DFT results

YLuNb₂O₈ (C2, no. 5) was studied in LDA, where its conventional cell volume equals 280.6 Å³, its number of atoms in the cell equals 24 and its volume per atom equals 11.69 Å³.